Simulation summary

rubidium chromium arsenide (Rb2CrAs2) [Ibam] by HSE → theoretical E_gap 0.0 eV
barium niobium fluoride (BaNbF7) [P21/m] by r²SCAN → hole effective mass along the b axis 5.5 m0, m*h (10° off [10−1]) 11 m0, m*h (9° off [101]) 15 m0
potassium niobium arsenide (K6NbAs4) [P63mc] by HSE → magnitude of the largest As magnetic moment within atomic spheres 0.16 μB, magnitude of the largest Nb magnetic moment within atomic spheres 0.13 μB
Mg4IrGe [C2/c] by r²SCAN → volume-normalized absorption cross section of a small nanosphere in water (400–700 nm) 17 μm²/μm³, volume-normalized absorption cross section of a small nanosphere in water (700–1350 nm) 5.4 μm²/μm³
barium scandium gold telluride (BaScAuTe3) [P21/m] by B1WC → theoretical E_gap 0.8 eV
zirconium platinum nickel germanide (Zr3Pt2NiGe3) [P3m1] by r²SCAN+SOC → harmonic mean of the directional hole effective masses 0.484 m0
silver antimonide (Ag3Sb2) [Ibam] by BEEF-vdW → average DOS within approximately ±0.2 eV of the Fermi level 0.427 states/eV per atom
barium tantalum oxide (Ba4Ta2O9) [P321] by HSE → theoretical E_gap 5.7 eV
Th4CmO10 [I4/mmm] by r²SCAN → conduction-band effective mass 4.40 m0
intermetallic GdAl2 [P6/mmm] by r²SCAN → mean atomic volume 21 Å^3/atom
strontium scandium oxide (Sr2Sc2O5) [Pnma] by r²SCAN → mean atomic volume 15 Å^3/atom
BaSrSiO4 [P21/m] by r²SCAN → conduction-band effective mass 0.51 m0
BaAgTeF [P4/nmm], holes in the valence band by r²SCAN + spin-orbit coupling → (PF/τ)_max (900 K, abs(S) ≥ 100 μV/K) 18 ×10¹⁰ W/(m K² s)
Cu3VTe3S [R3m] by r²SCAN → Cu 3d PDOS per atom integrated over occupied states 9.7, copper 3d band centre (filled states only, valence band top at zero) -2.89 eV, V 3d PDOS per atom integrated over occupied states 4.0, vanadium 3d band centre (filled states only, valence band top at zero) -2.45 eV, Te 5s PDOS per atom integrated over occupied states 1.8, tellurium 5s band centre (filled states only, valence band top at zero) -11.67 eV
SrInAsO [P63mc] by r²SCAN → mean Bader charge on strontium atoms 1.57 e, mean Bader charge on indium atoms 1.01 e, mean Bader charge on arsenic atoms -1.16 e, mean Bader charge on oxygen atoms -1.42 e
wurtzite ZnO [P63mc], S–vacancy complex (S_O–V_O) by HSE (remark: shallow levels aren't counted) → maximum stable defect charge q 2 e, minimum stable charge 0 e
TlTaS3 [Pnma] by r²SCAN → Tl 6s PDOS per atom integrated over occupied states 1.8, thallium 6s band centre (filled states only, valence band top at zero) -4.17 eV, Tl 6p PDOS per atom integrated over occupied states 0.9, Ta 5d PDOS per atom integrated over occupied states 3.5, S 3p PDOS per atom integrated over occupied states 4.5, sulfur 3p band centre (filled states only, valence band top at zero) -2.56 eV
indium aluminum antimonide (InAlSb2) [P-4m2], Sb antisite on the In site (Sb_In) by r²SCAN+rVV10 with HSE06 band edges (remark: further charges may be stable) → unpaired-spin count for q = +2 0.00, unpaired-spin count for q = +1 1, unpaired-spin count for q = 0 0.00
rubidium cadmium plutonium oxide (Rb3CdPu2O9) [Cm] by r²SCAN → energy offset ΔE to the next same-spin valence band 0.68 eV
lanthanum palladium aluminum silicide (La2Pd4Al3Si) [P-4m2] by r²SCAN → volume-normalized absorption cross section of a small nanosphere in water (400–700 nm) 29 μm²/μm³, volume-normalized absorption cross section of a small nanosphere in water (700–1350 nm) 5.5 μm²/μm³
ZnVF5 [C2/c] by r²SCAN+U shifted to the HSE06 gap → long-wavelength refractive index 1.53, ε_inf 2.34, refractive index n (λ = 589 nm) 1.54, static electronic birefringence 0.073, birefringence Δn at 589 nm 0.078, Abbe no. 60
Cs2PoS2 [Cmc21] by r²SCAN+rVV10 → DOS effective mass md* of the conduction band 1.2 m0, 300 K effective density of conduction-band states NC 3.4e+19 per cm³, CB1–CB2 separation 0.29 eV, effective mass of a hole (m*h) 1.6 m0, hole density-of-states effective mass 3.2 m0, VB effective density of states at room temperature 1.4e+20 per cm³
MnSnGeCl6 [P-31c] by r²SCAN+U+rVV10 → total magnetic moment per atom 0.0 μB per atom
orthorhombic CaZrO3 (010) with a body-centered tetragonal In (101) overlayer by r²SCAN+rVV10 with HSE06 band edges (remark: this method failed a lab check: a barrier's change between two metals on one substrate) → ΦBn 1.42 eV, ΦBp 4.22 eV
Cu3O2(AsO4) [Cmc21] by r²SCAN → total magnetic moment per atom 0.0 μB per atom
Ti4GaPN2 [P-6m2] by r²SCAN → Drude plasma energy ħΩ_p 2.84 eV, rms band velocity at the Fermi level 3.53 ×10⁵ m/s, interconnect figure of merit ρλ 22.5 ×10⁻¹⁶ Ω m², minimum plasma frequency 2.82 eV, maximum plasma energy ħω_p 2.87 eV, best-axis ρλ 21.8 ×10⁻¹⁶ Ω m²
magnesium cadmium mercury oxide (MgCd3HgO5) [P1] by LDA → mean atomic volume 15 Å^3/atom
BaCa(CO3)2 [P321], (0001) surface, ending in half a plane of Ca over CO3, from the bulk band edges by r²SCAN → VBM depth below vacuum 5.2 eV
Ga4SiGe3O14 [R-3m], at the lattice parameters of In4SiGe3O14 by r²SCAN → mean nearest-neighbor separation 1.922 Å, mean first-shell distance at the Ga site 2.281 Å
Np2N2Se [P-3m1] by r²SCAN shifted to the HSE06 gap → theoretical absorption onset relative to the band gap 0.26 eV, direct absorption onset at α = 10 μm⁻¹ 2.10 eV, coefficient of direct absorption for 589 nm light 12 per μm, limiting efficiency of a 0.5-micrometre-thick solar cell based on the direct absorption spectrum 22.3 %
Ca3Ge2As4 [P21/c], electron carriers by r²SCAN + spin-orbit coupling (remark: The undoped crystal's own electrons and holes change the coefficient by 10 μV/K or more up to 10¹⁸ per cm³ at 900 K, and the second set's often at heavier doping and lower temperature too. Those values hang on the gap, and on giving electrons and holes the same relaxation time. r2SCAN usually makes a gap too narrow. In the DFT code and without spin-orbit coupling, HSE06 gives these bands a gap of 1.22 eV) → Seebeck coefficient α for a doping density of 1e+18/cm³ at 600 K -625 μV/K, Seebeck coefficient α for a doping density of 1e+19/cm³ at 600 K -428 μV/K, Seebeck coefficient α for a doping density of 1e+20/cm³ at 600 K -234 μV/K, Seebeck coefficient α for a doping density of 1e+21/cm³ at 600 K -63 μV/K
C2H5Li2NO6S [Pna21] by r²SCAN+rVV10 → hydrostatic pressure coefficient of the energy gap -3.4 meV/GPa, theoretical change in band gap per unit volumetric strain 0.12 eV, theoretical direct band gap deformation potential ∂Eg,dir/∂ln V 0.00 eV, bulk modulus −V(∂P/∂V) 36.4 GPa